compound	space group	case	theory	remark	magnetic moment per atom [μB per atom]	lab value
Ba3MgMo2O9	C2	-	r2SCAN+U	-	0.00	-
CaGe2O5	P-1	-	r2SCAN+rVV10	-	0.00	-
Zn5Mn	Cmmm	-	GGA-PBEsol	-	0.42	-
TiPtNiRu	F-43m	-	DFT-LDA	-	0.12	-
Ba3FeTiN4	P-42m	-	r²SCAN	-	0.00	-
MnB4	Pnnm	-	r²SCAN	-	0.00	-
C36 HfFe2	P63/mmc	-	r²SCAN	-	1.23	HfFe2 (MgCu2 type, Fd-3m): saturation moment per atom 0.973 μB
BeFe5Mo6B6	Pmn21	-	r²SCAN	-	0.00	-
Pd3Cr	I4/mmm	-	PBEsol+SOC	-	0.67	-
C15 Co2La	-	-	optPBE-vdW	-	0.35	-
Fe14Y2B	P42/mnm	-	PBE0	-	2.12	saturation moment per atom 1.74 μB (magnetisation measurement)
ZnNi15Co4	P4/mmm	-	r²SCAN	-	0.90	-
ZnAu6V	P4/mmm	-	r²SCAN	-	0.00	-
Ag16Sn7MoSe8S15Cl	P1	-	r2SCAN+rVV10	the magnetic order is undecided	0.02	-
SmLiS2	R-3m	-	r²SCAN	-	1.25	-
Zn8Ba3	Immm	-	r²SCAN	-	0.00	-
NiSnSbO6	C2/c	-	r2SCAN+U	-	0.00	-
NbCsB2O6	Pmn21	-	r²SCAN	-	0.00	-
Cr4GaCuTe8	F-43m	-	r2SCAN+rVV10	-	0.85	-
Ag2Pd3O8	C2/m	-	r²SCAN	-	0.01	-
Pb2RuCaO6	R-3	-	OFR2	-	0.18	-
FeLa2MgS6	R-3	-	GGA-PBEsol	-	0.18	-
UN	Fm-3m	-	LAK	in its own antiferromagnetic order	0.00	-
AlTi2C MAX phase	-	-	BLYP	-	0.00	-
ZnK2Se2	Ibam	-	r2SCAN+rVV10	-	0.00	-
Ca2Ni7	R-3m	-	r²SCAN	the magnetic order is undecided	0.33	-
SnMnCs2Cl6	Fm-3m	-	r2SCAN+U+rVV10	-	0.00	-
TaBi2O5	P2/c	-	r2SCAN+rVV10	-	0.00	-
Mn2SbBi	R-3m	fixed Sc2SbBi cell	HSE	-	2.06	-
Sc6PtLiI12	R-3	-	r2SCAN+rVV10	the magnetic order is undecided	0.05	-
Cu2F5	P-1	-	r²SCAN	-	0.00	-
Rb2TlPuCl6	P21/c	-	r2SCAN+U	-	0.50	-